First-principles data

| formula | space group | method | result |
|---|---|---|---|
| C18H36La2O18S6 | #2 | r²SCAN+rVV10 | volume of the conventional unit cell 785.6 Å³; number of atoms in the cell 80 |
| VPbO3 | #11 | GGA-PBEsol | unit cell volume 146.7 Å³; number of formula units Z 2 |
| AgTeF6 | Fm-3m | r²SCAN+D3(BJ) | unit cell volume (Z = 4) 633.3 Å³ |
| Zn4Se3S | #8 | SevenNet-0 (machine-learned potential) | unit cell volume 364.7 Å³; number of formula units Z 2 |
| fcc Cu | - | r²SCAN | unit cell volume (4 atoms) 46.05 Å³; volume per atom 11.51 Å³ |
| InNbTa | #107 | r²SCAN+SOC | cell volume V (Z = 2) 115.3 Å³ |
| CdLaLiAs2 | #156 | r²SCAN | cell volume 120.3 Å³; number of formula units Z 1 |
| CoCu3 | #71 | MACE-MPA-0 (machine-learned potential) | cell volume 94.45 Å³; number of atoms in the cell 8 |
| CoBiYS5 | #2 | r²SCAN+rVV10 | cell volume (Z = 2) 333.4 Å³ |
| Ru2Ge | #189 | DFT-LDA | conventional cell volume 124.1 Å³; number of atoms in the cell 9 |
| AlAuGeSe4 | #5 | r²SCAN | cell volume V (Z = 2) 349.1 Å³ |
| CsCl-type CsBr | - | PET-MAD-S 1.6+D3(BJ) (machine-learned potential) | unit-cell volume 78.42 Å³; number of atoms in the cell 2 |
| LaCaNaH6 | #174 | r²SCAN+rVV10 | conventional cell volume 112.2 Å³; number of formula units Z 1 |
| Ru3CoSi8 | #221 | SevenNet-l3i5 (machine-learned potential) | volume of the unit cell (12 atoms) 176.7 Å³ |
| Ti3GeO8 | #21 | GGA-PBEsol | volume of the conventional unit cell 268.8 Å³; number of atoms in the cell 24 |
| Be4CdS3Te2 | #44 | mBEEF | conventional cell volume (20 atoms) 387.9 Å³ |
| CuAu-ordered Ga2PAs | P-4m2 | DFT-LDA | unit cell volume 83.67 Å³; number of formula units Z 1 |
| Ta4AlGe | I422 | DFT-LDA | volume of the unit cell (12 atoms) 194.9 Å³; volume per atom 16.24 Å³ |
| WMoTl2BaO8 | #160 | r²SCAN | volume of the unit cell (hexagonal axes, Z = 3) 706.1 Å³ |
| Sc8GeTe12 | #164 | r²SCAN+rVV10 | cell volume 606.7 Å³; number of atoms in the cell 21 |
| BeB2O4 | #33 | r²SCAN | unit-cell volume 196.3 Å³; number of formula units Z 4 |
| AsAlNSb | #156 | GGA-PBEsol | conventional cell volume 81.23 Å³; number of formula units Z 1; volume per atom 20.31 Å³ |
| SiGe | #160 | PET-OMat-S (machine-learned potential) | cell volume V (hexagonal axes) 921.9 Å³; number of atoms in the cell 42; volume per atom 21.95 Å³ |
| NaKTe2 | #194 | r²SCAN+rVV10 | volume of the unit cell (8 atoms) 296.2 Å³ |
| LiBeAs | P4/nmm | r²SCAN+rVV10 | unit cell volume 85.80 Å³; number of atoms in the cell 6 |
| HgSrCs2Cl6 | #225 | GGA-PBEsol | conventional cell volume (40 atoms) 1290 Å³; volume per atom 32.24 Å³ |
| SnZnTi6 | #200 | GGA-PBEsol | unit cell volume 131.7 Å³; number of atoms in the cell 8 |
| AuGeSe3 | #12 | r²SCAN+rVV10 | volume of the conventional unit cell 504.8 Å³; number of atoms in the cell 20; volume per atom 25.24 Å³ |
| Mo3Ni | Pm-3n | HSE | unit cell volume 112.9 Å³; number of formula units Z 2 |
| Hf6N2O | P-31m | r²SCAN | unit cell volume (Z = 1) 137.5 Å³ |
| AlBa2SbO6 | #225 | HSE | unit cell volume 502.4 Å³; number of formula units Z 4; volume per atom 12.56 Å³ |
| KAgH2 | I4/mcm | r²SCAN+rVV10 | unit cell volume (16 atoms) 262.7 Å³; volume per atom 16.42 Å³ |